Calculated properties

Calculations on A15 Ti3Hg (Pm-3n) with PBE yield an enthalpy of formation of -0.1 eV atom⁻¹.